Calculated properties

r2SCAN gives NaO12Ti2V3 (space group R-3c, rhombohedral) a cell volume (hexagonal axes) of 1576 Å³, a number of formula units Z of 6 and a volume per atom of 14.59 Å³. revTPSS gives Ge2PdSc5 (space group Cmcm, orthorhombic) a cell volume V (32 atoms) of 633.9 Å³. MACE-MPA-0 (machine-learned potential) predicts that HfTaNbC3 (space group P3m1) has a conventional cell volume (Z = 1) of 69.82 Å³. r2SCAN predicts that CuFeSn (space group P4/nmm, tetragonal) has a volume of the conventional unit cell (6 atoms) of 93.48 Å³. PBEsol gives C15 LaPt2 (space group Fd-3m) a cell volume of 464.4 Å³, a number of formula units Z of 8 and a volume per atom of 19.35 Å³. PET-OMat-S+D3(BJ) (machine-learned potential) gives rutile germanium oxide (space group P42/mnm, tetragonal) a unit cell volume (Z = 2) of 57.55 Å³. r2SCAN predicts that CdZn3O4 (space group P-4m2) has a conventional cell volume of 103.1 Å³ and a number of formula units Z of 1. PBEsol predicts that Ga2MgN4Pb (space group Pmm2, orthorhombic) has a unit cell volume of 105.2 Å³ and a number of formula units Z of 1. r2SCAN gives PdTa (space group P4/nmm, tetragonal) a volume of the conventional unit cell of 65.56 Å³ and a number of formula units Z of 2. MACE-MPA-0 (machine-learned potential) predicts that Pb3Sn2HgTe6 (space group C2/m) has a unit cell volume (Z = 2) of 802.8 Å³. PET-MAD-S 1.6 (machine-learned potential) gives Se4Tl3V (space group I-43m, cubic) a unit cell volume (Z = 2) of 481.5 Å³. r2SCAN+rVV10 gives GaIn2LiSb2Te2 (space group P-4m2, tetragonal) a unit-cell volume (Z = 1) of 255.9 Å³.